Computed values

At the r2SCAN+rVV10 level, Cl8Cs3Hg2K (P-3m1) shows an energy above hull of 57 meV/atom, a cohesive energy of 2.77 eV/atom, a density of 3.82 g/cm³ and a formation energy with spin-orbit coupling of -1.679 eV/atom.